Simulation summary

trigonal InGa3As4 (space group #156) was studied in PBEsol, where its cell volume V equals 192.1 Å³ and its number of formula units Z equals 1.